mBEEF predicts that InAu2Sb (R-3m) has a cell volume V (hexagonal axes, 12 atoms) of 268.4 Å³.